formula  space group  method  remark  result
ZnCu2Sr2O2Se2  I4/mmm  r²SCAN  -  cell volume V 302.5 Å³; number of atoms in the cell 18
LaCaSe2  P4/mmm  PET-OMAD-S (machine-learned potential)  -  volume of the unit cell 105.6 Å³; number of formula units Z 1
In7Bi4TlS18  Pm  HSE06+D3  -  unit cell volume 677.4 Å³; number of formula units Z 1
MgPd  P4/mmm  r²SCAN  -  cell volume V (Z = 1) 31.25 Å³
PtCa3N  Pnma  r²SCAN  -  volume of the conventional unit cell 424.4 Å³; number of formula units Z 4; volume per atom 21.22 Å³
InAgBa2O4  P4/mbm  r²SCAN  -  cell volume V 296.8 Å³; number of formula units Z 2; volume per atom 18.55 Å³
CuRbF6  R-3  GGA-PBEsol  doubtful: two programs disagree under PBEsol  cell volume (hexagonal axes) 361.5 Å³; number of formula units Z 3
Ge4SSe2Te  C2/m  PET-OMAD-S (machine-learned potential)  -  volume of the conventional unit cell 350.4 Å³; number of formula units Z 2
InNaCs2I6  Fm-3m  r2SCAN+rVV10  -  cell volume V (Z = 4) 1712 Å³; volume per atom 42.80 Å³
KRb3Cl8  P1  GGA-PBEsol  -  volume of the conventional unit cell 406.9 Å³; number of formula units Z 1; volume per atom 33.90 Å³
MnP-type NiSi  Pnma  r²SCAN  -  unit cell volume (8 atoms) 95.17 Å³
CaIBr (calcium bromide iodide)  Pnma  r2SCAN+rVV10  -  unit cell volume 431.3 Å³; number of atoms in the cell 12
Na3Pd4H9  R-3m  r²SCAN  -  unit cell volume (hexagonal axes) 457.9 Å³; number of atoms in the cell 48; volume per atom 9.540 Å³
CuBC4N4 (copper(I) tetracyanoborate)  P-43m  HSE  -  unit cell volume (10 atoms) 160.8 Å³
SiN (silicon mononitride)  P-3m1  HSE  -  cell volume V (4 atoms) 57.00 Å³
Ta5C4N  P6_3/mmc  r²SCAN  -  volume of the unit cell 222.0 Å³; number of atoms in the cell 20